{"compound": "GaTe₂Ti₅", "space_group": "No. 140", "method": "r²SCAN", "resistivity times mean free path along worst axis [×10⁻¹⁶ Ω m²]": 24.5, "spin polarisation of current [%]": 1}
{"compound": "AlBiO₆Zn₂", "space_group": "No. 146", "method": "MS-PBEl", "formation energy [eV/atom]": -1.48}
{"compound": "Hg₈S₆SeTe", "space_group": "No. 6", "method": "r²SCAN", "volume [Å³/atom]": 27.5}
{"compound": "O₇Si₂V₂", "space_group": "No. 227", "system": "at a temperature of 300 K", "method": "r²SCAN+U", "cubic forces at classical thermal displacements percent of harmonic": 10, "four phonon percent of heat carrying phonons scattering": 11, "tunnelling percent of conductivity": 29}
{"compound": "AgP2", "space_group": "C2/m", "method": "r²SCAN", "formation energy [eV/atom]": 0.03, "observed": "AgP2 (P21/c): formation enthalpy = -10.7 kcal/mol (298 K)"}
{"compound": "Cr₃MnSe₈", "space_group": "No. 166", "method": "r²SCAN+rVV10", "site moments (Mn) [μB]": 3.23, "site moments (Cr) [μB]": 2.69}
{"compound": "Ag2CdSnSeS3", "space_group": "Cm", "method": "r²SCAN+rVV10 and r²SCAN", "remark": "signs depend on the cell's orientation", "piezoelectric stress coefficient (e11) [C/m²]": 0.04, "piezoelectric stress coefficient (e12) [C/m²]": 0.06, "piezoelectric stress coefficient (e13) [C/m²]": 0.03, "piezoelectric stress coefficient (e15) [C/m²]": 0.31, "piezoelectric stress coefficient (e24) [C/m²]": -0.32, "piezoelectric stress coefficient (e26) [C/m²]": -0.02}
{"compound": "CuPd₃", "space_group": "No. 139", "method": "r²SCAN", "field gradient Vzz (Cu) [×10²¹ V/m²]": 0.63, "field gradient's asymmetry (Cu)": 0.00, "quadrupole coupling size (Cu) [MHz]": 3.37, "highest NQR line (Cu) [MHz]": 1.69}
{"compound": "As₂S₂Se", "space_group": "No. 166", "method": "HSE06", "calculated band gap [eV]": 1.20, "observed": "As2S2Se (amorphous): optical gap = 1.79 eV (298 K, glass; edge at 15% transmission, 0.178 cm thick (absorption about 8 cm-1), optical transmission)"}
{"compound": "In₂PdPt₂", "space_group": "No. 15", "method": "r²SCAN", "resistivity times mean free path along worst axis [×10⁻¹⁶ Ω m²]": 21.1}
{"compound": "MgNi2", "space_group": "Pnma", "method": "BEEF-vdW", "density of states within about 0.4 eV of the Fermi level [states/eV per atom]": 1.128}
{"compound": "Al₃CuLa₃Si₂", "space_group": "No. 189", "method": "r²SCAN", "volume [Å³/atom]": 22.1}